DFT results

* PoS₂ (P-3m1): HSE06+D3 (remark: with spin-orbit coupling) decomposition energy (negative if stable) 115 meV per atom
* 3R-WS2 (R3m): optB86b-vdW lowest zone-center optical phonon frequency (negative if imaginary) 292.9 cm^-1
* Y₃SbSe (Pnma): r2SCAN+rVV10 DOS at the Fermi level 0.51 per eV per atom
* PdCaBaO₃ (C2/m): DFT-r2SCAN static dielectric constant κ 16.4
* Ti2TaAl3 (Pmmm): HSE12s lowest zone-center optical phonon frequency (negative if imaginary) 79.01 cm^-1
* PtHf₃S₄Te₄ (P2/m), two-dimensional structure, 2L: HSE03 computed VBM–CBM gap 0.00 eV
* Ga₃InSb₃As (R3m): DFT-HSE06 computed VBM–CBM gap 0.61 eV
* ZnNiYGe₂ (I-4m2): DFT-r2SCAN number of electrons in occupied 4s states per Ge atom 1.4, occupied Ge 4s band centre relative to E_F -9.64 eV, number of electrons in occupied 4p states per Ge atom 3.3, occupied Ge 4p band centre relative to E_F -3.80 eV
* MnS₆F₂ (C2/m): r2SCAN+rVV10 (remark: without LO-TO splitting) top zone-centre optical mode 489 cm^-1
* Ga₅InTeSe₅, neutral Se vacancy (V_Se) (site 1 of 5) in a sheet, calculated in a cell of 36 atoms: r2SCAN+rVV10 (remark: doubtful) electron affinity 4.63 eV
* Cr₂PdSe₄ (Fd-3m): DFT-r2SCAN site-projected magnetic moment of Pd -0.34 Bohr magnetons, site-projected magnetic moment of Cr 2.85 Bohr magnetons, site-projected magnetic moment of Se -0.16 Bohr magnetons
* Li4Ra3P4 (Immm): DFT-r2SCAN volume per atom 24.4 Å3/atom
* Mo₃Zn₂O₈ (P6₃mc): perturbation theory (r2SCAN+U) optical dielectric constant (AMSET input) 6.2
* Nb₄Ta₅ (I4/mmm): DFT-PBEsol volume per atom 17.6 Å3/atom
* In₄AgPt₃Sr₂ (P-4m2): DFT-r2SCAN computed band gap including spin-orbit coupling 0.00 eV
* TiSc₂CaO₆ (R3): DFT-PBEsol lowest zone-center optical phonon frequency (negative if imaginary) 162.4 cm^-1, average ε_∞ 4.915, isotropically averaged refractive index n(λ → ∞) 2.217, optical anisotropy Δn (n_e − n_o) -0.083
* BaAs₂O₆ (C2/c): DFT-r2SCAN high-frequency dielectric constant 3.17, lattice contribution to the permittivity ε_latt 6.44, RI 1.78, n_max − n_min 0.134, sub-bandgap reflectance 0.079, electronic dipole polarizability 12.9 Å³ per formula unit
* Ga₂Zn₃CdAg₂S₈ (P1), calculated at 300 K: DFT-r2SCAN κ_lat (a axis) 3.2 W/m-K, LTC along the b-axis 3.0 W/m-K, κ_L,c 3.0 W/m-K
* CuCaSrBa₂ (P4/mmm): PET-OMat-S (machine-learned potential) lowest zone-center optical phonon frequency (negative if imaginary) 35.28 cm^-1
* FeHfWB glass (atomic ratio Fe:Hf:W:B = 57:13:10:20): DFT-r2SCAN (remark: a learned potential made the glass) mass density (ρ) 10.3 g/cm3
* Zn₂Pd₂Zr₂Mg (C2/m): DFT-r2SCAN average QTAIM atomic volume of Mg 5.9 Å3, average QTAIM atomic volume of Zr 15.8 Å3, average QTAIM atomic volume of Pd 25.2 Å3, average QTAIM atomic volume of Zn 16.9 Å3
* Ru₂Er₃Ge₃ (Cmcm): DFT-r2SCAN elastic constant C44 61.7 GPa, elastic constant C55 62.0 GPa, elastic constant C66 75.6 GPa
* Al₄Cu₂Fe (R-3m): OFR2 N(E) within ~0.2 eV of E_F 0.348 states/eV per atom
* PtSc₆Se₂ (P-62m): DFT-r2SCAN optical absorption per unit volume of a small spherical particle in water between 400 and 700 nm 21 μm²/μm³, optical absorption per unit volume of a small spherical particle in water between 700 and 1350 nm 4.8 μm²/μm³